Within r2SCAN meta-GGA, F6 Li1 Pd1 Tl1 [P312] is found to have a unit cell volume of 116.5 Å³ and a number of atoms in the cell of 9.

CsRbNa4As2 [Pmm2] was studied in HSE06 hybrid DFT, where its unit cell volume equals 264.1 Å³ and its number of formula units Z equals 1.

Within MACE-MPA-0 (machine-learned potential), La3CaAu [Pm-3m] is found to have a unit cell volume (Z = 1) of 207.3 Å³.

Nb1 Rh2 Zr2 [Immm] was studied in r2SCAN meta-GGA, where its unit cell volume equals 188.9 Å³ and its number of atoms in the cell equals 10.

Co5Pd2 [C2/m] was studied in EAM (force field), where its unit cell volume equals 174.0 Å³ and its number of formula units Z equals 2.

Cu1 In1 Ni2 [I4/mmm] was studied in SCAN, where its unit cell volume (8 atoms) equals 101.7 Å³ and its volume per atom equals 12.72 Å³.

C4 Nb3 Zr3 [C2] was studied in PET-OMAD-S (machine-learned potential), where its unit cell volume (20 atoms) equals 275.9 Å³.

Ag1 S2 Sc1 [I-42d] was studied in r2SCAN meta-GGA, where its unit cell volume (Z = 4) equals 386.9 Å³ and its volume per atom equals 24.18 Å³.

Within revPBE, As2 Br3 Cd4 [Pa-3] is found to have a unit cell volume (Z = 8) of 2277 Å³.

Within DFT (PBEsol), La4 Mg4 N4 O3 S1 [Cm] is found to have a unit cell volume of 551.5 Å³ and a number of atoms in the cell of 32.

Within r2SCAN meta-GGA, Ac2 Sn1 Te1 [R-3m] is found to have a unit cell volume (hexagonal axes, 12 atoms) of 478.7 Å³ and a volume per atom of 39.89 Å³.

Within SevenNet-l3i5 (machine-learned potential), NbTi3Si4 [Pmmm] is found to have a unit cell volume of 121.3 Å³ and a number of formula units Z of 1.

Co3 Ti2 Zn1 [R-3m] was studied in r2SCAN meta-GGA, where its unit cell volume (hexagonal axes) equals 225.2 Å³ and its number of atoms in the cell equals 18.

Al1 Cu2 Ir1 [Cmmm] was studied in SevenNet-l3i5 (machine-learned potential), where its unit cell volume equals 107.2 Å³ and its number of formula units Z equals 2.

Ge2SiC [R3m] was studied in DFT (PBEsol), where its unit cell volume (hexagonal axes) equals 187.1 Å³ and its number of atoms in the cell equals 12.

Within PET-OMat-S (machine-learned potential), Hg2 Se1 Te1 [P4/mmm] is found to have a unit cell volume of 107.7 Å³ and a number of atoms in the cell of 4.

Within DFT (PBE), yavapaiite-type BaGe(PO4)2 [C2/m] is found to have a unit cell volume of 325.7 Å³, a number of formula units Z of 2 and a volume per atom of 13.57 Å³.

Within RPBE, Nb7Co6 μ phase is found to have a unit cell volume (hexagonal axes) of 569.9 Å³ and a number of atoms in the cell of 39.

Fe1 O6 Pd1 Sr2 [R-3] was studied in r2SCAN+U, where its unit cell volume (hexagonal axes, 30 atoms) equals 361.2 Å³.

wurtzite zinc sulfide [P6_3mc] was studied in DFT (PBEsol), where its unit cell volume (Z = 2) equals 77.00 Å³ and its volume per atom equals 19.25 Å³.

Within r2SCAN meta-GGA, B4 C1 Mo2 [P6_3/mmc] is found to have a unit cell volume (14 atoms) of 123.8 Å³ and a volume per atom of 8.840 Å³.

Mg1 Se2 Zn1 [R-3m] was studied in PET-OMat-S+D3(BJ) (machine-learned potential), where its unit cell volume (hexagonal axes) equals 231.9 Å³ and its number of formula units Z equals 3.

Hg2MnBr6 [P-31m] was studied in r2SCAN+U+rVV10, where its unit cell volume (Z = 1) equals 257.4 Å³.

Mg8 S1 Se1 Te6 [Pm] was studied in r2SCAN meta-GGA, where its unit cell volume equals 499.1 Å³ and its number of formula units Z equals 1.